EuGe2-type SrGe2 by r²SCAN+rVV10 => rigidity modulus 34 GPa, tensile modulus 84 GPa
Ni7Ge4 in No. 44 by r2SCAN => rigidity modulus 60 GPa, tensile modulus 163 GPa
LiGdSe2 in No. 166 by r2SCAN => rigidity modulus 25.1 GPa, tensile modulus 62.9 GPa, negative ratio of transverse to axial strain 0.25, mass density 5.64 g/cm^3, K 41.9 GPa, universal anisotropic index 0.64
CsSc8Ge4N3 in P4/mmm by r2SCAN => rigidity modulus 33 GPa, tensile modulus 82 GPa
Pd7ZnSb2 in No. 139 by r2SCAN => rigidity modulus 40.7 GPa, tensile modulus 112 GPa, negative ratio of transverse to axial strain 0.37, mass density 10.1 g/cm^3, K 144 GPa, universal anisotropic index 1.1
C15H12CdN4O4 in No. 2 by r²SCAN+rVV10 => rigidity modulus 9.7 GPa, tensile modulus 25.1 GPa, negative ratio of transverse to axial strain 0.30, mass density 1.99 g/cm^3, K 17.9 GPa, universal anisotropic index 3.9
LiNbRhGa in No. 216 by r2SCAN => rigidity modulus 82 GPa, tensile modulus 211 GPa
AgS2 in No. 205 by r2SCAN => rigidity modulus 21 GPa, tensile modulus 57 GPa
Li2BaFeAlAs3 in No. 59 by r2SCAN => rigidity modulus 35 GPa, tensile modulus 85 GPa
Sc4Ir7Si6 in Im-3m by r2SCAN => rigidity modulus 122 GPa, tensile modulus 306 GPa, negative ratio of transverse to axial strain 0.25, mass density 10.9 g/cm^3, K 204 GPa, universal anisotropic index 0.01
RhSnTe in No. 14 by r2SCAN => rigidity modulus 59 GPa, tensile modulus 149 GPa
Nd3Co4Sn13 in No. 223 by r2SCAN => rigidity modulus 48.3 GPa, tensile modulus 123 GPa, negative ratio of transverse to axial strain 0.27, mass density 8.36 g/cm^3, K 87.9 GPa, universal anisotropic index 0.02
Ni3RuSi2 in No. 26 by r2SCAN => rigidity modulus 85.1 GPa, tensile modulus 228 GPa, negative ratio of transverse to axial strain 0.34, mass density 8.07 g/cm^3, K 233 GPa, universal anisotropic index 0.49
HfSnAs2 in No. 187 by r2SCAN => rigidity modulus 43.6 GPa, tensile modulus 106 GPa, negative ratio of transverse to axial strain 0.22, mass density 8.03 g/cm^3, K 62.2 GPa, universal anisotropic index 0.01
Sr3Ag4Zn2 in C2/m by r2SCAN => rigidity modulus 16.0 GPa, tensile modulus 42.5 GPa, negative ratio of transverse to axial strain 0.33, mass density 5.80 g/cm^3, K 38.2 GPa, universal anisotropic index 0.34
WSi in No. 129 by r2SCAN => rigidity modulus 182 GPa, tensile modulus 442 GPa